r²SCAN+rVV10 run on BPTeSe3 (P1, #1) finished: volume of the unit cell (36 atoms) = 864.4 Å³
DFT (r2SCAN) run on Co2AgTe (P-3m1, #164) finished: volume of the unit cell = 156.0 Å³, number of formula units Z = 2
r²SCAN+rVV10 run on CdHfN2 (P3m1, #156) finished: volume of the unit cell (Z = 1) = 54.08 Å³
hybrid DFT (HSE06) run on MnFe (P-3m1, #164) finished: volume of the unit cell (Z = 3) = 59.88 Å³
revPBE+D3 run on Ag7AsS6 (P2_13, #198) finished: volume of the unit cell = 1088 Å³, number of atoms in the cell = 56
DFT (r2SCAN) run on Ba2IrCu (Amm2) finished: volume of the unit cell (Z = 2) = 237.8 Å³
SevenNet-l3i5 (machine-learned potential) run on Hf2GeSiO8 (I-4) finished: volume of the unit cell = 245.3 Å³, number of formula units Z = 2
DFT (r2SCAN) run on HfTiSi2 (P21/m) finished: volume of the unit cell (8 atoms) = 127.2 Å³
DFT (r2SCAN) run on CsNbB2O6 (Pmn2_1, #31) finished: volume of the unit cell = 295.8 Å³, number of atoms in the cell = 20
DFT (PBE) run on CsRb2Ga9 (I-4m2) finished: volume of the unit cell = 640.0 Å³, number of formula units Z = 2
DFT (r2SCAN) run on Mg2Pb (magnesium plumbide) (Pnma, #62) finished: volume of the unit cell = 296.8 Å³, number of atoms in the cell = 12
r²SCAN-L run on chalcopyrite silver gallium selenide finished: volume of the unit cell (Z = 4) = 403.0 Å³, volume per atom = 25.19 Å³
DFT (r2SCAN) run on TiSi (titanium monosilicide) (C2/c, #15) finished: volume of the unit cell = 118.0 Å³, number of atoms in the cell = 8
DFT (PBEsol) run on CaNb2Se6 (C2/m) finished: volume of the unit cell = 486.0 Å³, number of formula units Z = 2
DFT (r2SCAN) run on Zr2Ru5InB2 (P4/mbm, #127) finished: volume of the unit cell (Z = 2) = 279.4 Å³
SevenNet-0 (machine-learned potential) run on Mg3Zn2CdO6 (P31m, #157) finished: volume of the unit cell = 155.9 Å³, number of atoms in the cell = 12
r²SCAN+rVV10+SOC run on Mo4S2TeSe5 (Pm, #6) finished: volume of the unit cell (12 atoms) = 247.7 Å³
PET-MAD-S 1.6 (machine-learned potential) run on InGaAl3P5 (R3m) finished: volume of the unit cell (hexagonal axes) = 643.8 Å³, number of formula units Z = 3
DFT (r2SCAN) run on Y2Ni4GeAs3 (P-4m2) finished: volume of the unit cell = 157.6 Å³, number of formula units Z = 1, volume per atom = 15.76 Å³
DFT (r2SCAN) run on Cs3K2AuSb2 (R-3m, #166) finished: volume of the unit cell (hexagonal axes, 24 atoms) = 995.3 Å³
vdW-DF3-opt2 run on KAgGe2H6 (Pm) (remark: doubtful: it relaxed to a cell whose proportions differ from the given one's by over 8%) finished: volume of the unit cell = 166.3 Å³, number of formula units Z = 1
BEEF-vdW run on InBN2 (P-6m2, #187) (remark: doubtful: it relaxed to a cell whose proportions differ from the given one's by over 8%) finished: volume of the unit cell (4 atoms) = 68.86 Å³
DFT-LDA run on CaGa2O4 (Pna21) finished: volume of the unit cell (Z = 8) = 696.1 Å³, volume per atom = 12.43 Å³
DFT (r2SCAN) run on ScYSi2O7 (C2) finished: volume of the unit cell (22 atoms) = 267.4 Å³